Simulation summary

Q: What does r2SCAN give for full-Heusler Ru2TiAl (partner: Cu(001))?
A: The work of adhesion Wad on Cu(001) (r2SCAN) is 3.39 J m-2, the r2SCAN wetting ratio with Cu(001) is 0.97 and the r2SCAN interface energy with Cu(001) is 0.82 J m-2.